Computed values

Task: estimate the r2SCAN shifted to the HSE06 gap result for rhombohedral AgZnF6 (R-3).
Answer: calculated excess of the optical onset over the energy gap 0.13 eV, direct-transition absorption onset at α = 10 × 10⁴ cm⁻¹ 1.73 eV, direct contribution to the absorption coefficient at 589 nm 18 per μm and theoretical maximum power conversion efficiency of a 0.5 μm thick solar cell from direct absorption 26.7 %

Task: estimate the r2SCAN+rVV10 result for rhombohedral Y2BiAs (R-3m).
Answer: volume-specific absorption cross-section σ_abs/V of a small sphere in H₂O (400–700 nm) 10 μm²/μm³ and volume-specific absorption cross-section σ_abs/V of a small sphere in H₂O (700–1350 nm) 5.4 μm²/μm³

Task: estimate the r2SCAN+U result for monoclinic Ba2VO(PO4)2 (C2/c).
Answer: hole mass 2° off the c-axis 7.7 mₑ

Task: estimate the HSE06 result for monoclinic tantala (C2/m) (+1.6% [001] uniaxial strain).
Answer: calculated energy band gap 4.75 eV
As measured, unstrained Ta2O5 (phase not stated) has a band gap of 3.9 eV.

Task: estimate the r2SCAN result for monoclinic ScAs3O9 (Cc).
Answer: electron DOS effective mass 0.64 mₑ, effective density of states in the conduction band at room temperature 1.3e+19 per cm³, energy of the next conduction band above the lowest one 0.70 eV, hole effective mass 5.8 mₑ, hole DOS mass m_dh 8.2 mₑ and valence-band effective DOS at room temperature 5.9e+20 per cm³

Q: What does r2SCAN shifted to the HSE06 gap give for orthorhombic BaCu(PO4)F (P2_12_12_1)?
A: The long-wavelength limit of the optical refractive index n_∞ is 1.69, the optical dielectric constant is 2.86, the n at 589 nm is 1.71, the Δn (long-wavelength limit) is 0.061, the birefringence at 589 nm is 0.069 and the Abbe value is 48.

Q: What does r2SCAN give for trigonal La9Mg3Co2 (P-3m1)?
A: The E_f is -0.03 eV/atom.

Task: estimate the r2SCAN+rVV10 result for Pd(001) on TiO2(001) (anatase structure).
Answer: interlayer distance at the interface 1.72 angstrom

Q: What does r2SCAN + spin-orbit coupling give for electrons in the conduction band of orthorhombic SrAg2SnSe4 (I222) (remark: The undoped crystal's own electrons and holes change the coefficient by 10 μV/K or more up to 10¹⁹ per cm³ at 600 K and up to 10¹⁹ at 900 K, and the second set's often at heavier doping and lower temperature too. Those values hang on the gap, and on giving electrons and holes the same relaxation time. r2SCAN usually makes a gap too narrow. HSE06 gives these bands a gap of 0.62 eV)?
A: The max. power factor/τ (T = 300 K) is 11 ×10¹⁰ W/(m K² s), the max. power factor/τ (T = 600 K) is 19 ×10¹⁰ W/(m K² s) and the max. power factor/τ (T = 900 K) is 23 ×10¹⁰ W/(m K² s).

Q: What does r2SCAN with HSE06 band edges give for C on W's site in WO3 (P21/c) (in the growth that favours it most)?
A: The defect formation energy ΔH_D,q (q = +2, E_F = E_V) is 0.44 eV, the defect formation energy ΔH_D,q (q = +1, E_F = E_V) is 3.09 eV, the defect formation energy ΔH_D,q (q = 0, E_F = E_V) is 4.89 eV, the defect formation energy ΔH_D,q (q = -1, E_F = E_V) is 6.12 eV and the defect formation energy ΔH_D,q (q = -2, E_F = E_V) is 7.39 eV.

Q: What does r2SCAN give for monoclinic Sn3PbO8 (Pm) (biaxially strained by -1% in the (001) plane)?
A: The photon energy at which the absorption coefficient reaches 10 μm⁻¹ is 2.748 eV, the optical reflectance for 589 nm light is 17.38 %, the n at 589 nm is 2.409, the optical constant k at λ = 589 nm is 0.205, the n at 193 nm is 1.945 and the optical constant k at λ = 193 nm is 0.698.

Q: What does r2SCAN give for ScMgRh4 (F-43m)?
A: The ⟨q_Bader⟩(Sc) is 1.66 e, the ⟨q_Bader⟩(Mg) is 1.61 e and the ⟨q_Bader⟩(Rh) is -0.82 e.